Crystal; Symmetry; System; Theory; Remark; Result; experiment
potassium metaantimonate (KSbO3); Fd-3m, No. 227; T/K = 300; DFT-r2SCAN; -; "phonon frequency below which 50% of the heat is carried for a grain size of 100 nm 109 cm⁻¹; phonon frequency below which 90% of the heat is carried for a grain size of 100 nm 395 cm⁻¹"; -
CaCr(CO3)2; P-1, No. 2; -; r²SCAN+U shifted to the HSE06 gap; -; "zero-frequency electronic refractive index 1.69; clamped-ion dielectric permittivity ε(∞) 2.86; index of refraction n for 589 nm light 1.71; long-wavelength birefringence 0.200; optical anisotropy Δn (589 nm) 0.213; Abbe number 48"; -
MnAuTe4; P2/m; -; r²SCAN+rVV10; -; "Vzz(Mn) -0.42 ×10²¹ V/m²; Mn quadrupolar coupling constant CQ (absolute value) 3.37 MHz; highest nuclear quadrupole resonance frequency of manganese 1.00 MHz"; -
Y5ScS6; C2/m, No. 12; -; DFT-r2SCAN; -; computed electronic band gap 0.00 eV; -
Ag2CdSiSSe3; Cm, No. 8; -; DFT-PBEsol; -; "mh* (harmonic average over directions) 0.660 m₀; polycrystalline shear modulus in the Voigt-Reuss-Hill approximation 16.04 GPa; Hill-averaged Young's modulus 44.11 GPa; Poisson's ratio (Voigt–Reuss–Hill average) 0.375; longitudinal acoustic velocity (polycrystalline average) 3.851 km s⁻¹"; -
manganese carbodiimide (MnCN2); R-3m, No. 166; -; r²SCAN and HSE06; -; static dielectric constant 11.4; -
TlLu2F7; Cmmm, No. 65; -; DFT-r2SCAN; -; "nearest-neighbour bond length d(Lu–F) 2.14 Å; nearest-neighbour bond length d(Tl–F) 2.98 Å"; -
Cu2IrHg; P4/mmm, No. 123; -; PET-OMAD-S (machine-learned potential); without LO-TO splitting; ω_max(Γ) 212 cm⁻¹; -
Li2Y2PaSe6; C2/m, No. 12; -; r²SCAN+rVV10; -; effective mass of holes at an angle of 12° to [10−1] 37 m₀; -
V6O13; C2/m; -; DFT-HSE06; -; computed electronic band gap 0.00 eV; V6O13 (phase not stated): band gap 0.12 eV (100 K, insulating phase, approximate, angle-integrated photoemission gap, soft X-ray photoemission)
La2MgGeO6; R-3, No. 148; Mg_La, at the allowed chemical potentials that minimize its formation energy; r²SCAN with HSE06 band edges; further charges may be stable; formation energy (EF = Eg/2) 0.79 eV; -
AlIn3N2PAs; Cm, No. 8; -; DFT-HSE06; -; computed electronic band gap 0.00 eV; -